Q: What does r2SCAN+rVV10 give for trigonal Bi$_{3}$TeCl$_{7}$ in P3m1?
A: The work function difference ΔΦ between the two faces of the monolayer is 0.41 eV, the layer thickness d (between outermost atomic centres) is 3.62 Å, the layer strain upon isolation from the bulk is 0.5 %, the d$_{interlayer}$ (bulk) is 6.24 Å and the distance of closest approach between atoms of different layers is 3.68 Å.